First-principles data

r²SCAN+SOC predicts that Fe2TiSc (space group P4/mmm) has a net moment m per formula unit of 0.28 μ_B. r²SCAN+U predicts that Re2V2Sr3O12 (space group P4mm) has a net moment m per formula unit of 0.00 μ_B. r2SCAN predicts that Ba3As2O8 (space group R-3m) has a net moment m per formula unit of 0.00 μ_B. HSEsol gives BiSn16Al31Te16 (space group P2) a net moment m per formula unit of 0.00 μ_B. r²SCANh gives TiTaP3O12 (space group R3c) a net moment m per formula unit of 0.00 μ_B. HSE06 gives Fe2RuSr3Se9 (space group P-3m1) (remark: doubtful; another spin order may be lower) a net moment m per formula unit of 5.49 μ_B. r2SCAN predicts that Zr6Cs12AsF33 (space group P1) has a net moment m per formula unit of 0.00 μ_B. r2SCAN predicts that Hf3InN (space group Pm-3m) has a net moment m per formula unit of 0.00 μ_B. r²SCAN+rVV10 gives Pt5Ba (space group P6/mmm) a net moment m per formula unit of 0.00 μ_B. r2SCAN predicts that VBaS3 (space group Pm-3m) (remark: doubtful; another spin order may be lower) has a net moment m per formula unit of 1.00 μ_B. r2SCAN gives Mg3CaSi4O12 (space group C2) a net moment m per formula unit of 0.00 μ_B. HSE06 gives TaMg2N3 (space group Cmc2_1) a net moment m per formula unit of 0.00 μ_B. LDA predicts that Mn2VSi (space group P4/mmm) has a net moment m per formula unit of 0.30 μ_B. r2SCAN predicts that zinc-blende BP has a net moment m per formula unit of 0.00 μ_B. r²SCAN+U gives Ti2Ni2SrO7 (space group Fmm2) a net moment m per formula unit of 0.00 μ_B. r2SCAN gives SrFe7Sc15InS32 (space group Cm) a net moment m per formula unit of 4.00 μ_B. r2SCAN gives Cr2Mg3F12 (space group P-42_1m) a net moment m per formula unit of 0.00 μ_B. r2SCAN predicts that ZrO2 (space group Pa-3) has a net moment m per formula unit of 0.00 μ_B. r2SCAN gives TcMgEu2O6 (space group C2/m) a net moment m per formula unit of 15.0 μ_B. PBEsol predicts that CdNi7 (space group Fm-3m) (remark: doubtful; another spin order may be lower) has a net moment m per formula unit of 3.07 μ_B. r2SCAN gives RhGeS (space group P2_1/c) a net moment m per formula unit of 0.00 μ_B. r²SCAN+U gives Ba2NbMoO6 (space group P42/mmc) a net moment m per formula unit of 0.00 μ_B. MN15-L gives Sc2CrN3 (space group I4/mmm) (remark: not the ground state) a net moment m per formula unit of 3.0 μ_B. HSE06 gives VPSe (space group Immm) (remark: another spin order may be lower) a net moment m per formula unit of 0.90 μ_B. r²SCAN+rVV10 predicts that Co2MoZrSi2 (space group Pmn2_1) has a net moment m per formula unit of 0.00 μ_B. r2SCAN predicts that TaTiCa2O6 (space group P2_1/m) has a net moment m per formula unit of 0.00 μ_B. r2SCAN gives MnLu2O4 (space group P4/ncc) a net moment m per formula unit of 0.00 μ_B. r²SCAN+rVV10 predicts that TlAsO3 (space group Pbcm) has a net moment m per formula unit of 0.00 μ_B. r²SCAN+rVV10 predicts that Zr2InKO6 (space group R-3) has a net moment m per formula unit of 0.00 μ_B. r2SCAN predicts that Sr3PbN (space group Pnma) has a net moment m per formula unit of 0.00 μ_B. HSE06 gives Fe3Sm4GeO12 (space group P-1) (remark: 4f moments left out) a net moment m per formula unit of 4.0 μ_B. r²SCAN+rVV10 gives Ni2VSe6 (space group C2/m) (remark: another spin order may be lower) a net moment m per formula unit of 1.58 μ_B.